When thallium calcium copper chloride (TlCaCuCl4) (P21/m) is calculated with r²SCAN+rVV10, the minimum copper–chlorine bond distance d_min is 2.23 Å, the minimum calcium–chlorine bond distance d_min is 2.70 Å and the minimum thallium–chlorine bond distance d_min is 3.02 Å.
We ran r²SCAN+rVV10 on lanthanum bismuth oxide (La4Bi2O) (I4/mmm) and found that its elastic stiffness constant C11 is 132 GPa, its elastic stiffness constant C12 is 49.1 GPa, its elastic stiffness constant C13 is 42.8 GPa, its elastic stiffness constant C33 is 78.1 GPa, its elastic stiffness constant C44 is 22.1 GPa and its elastic stiffness constant C66 is 43.6 GPa.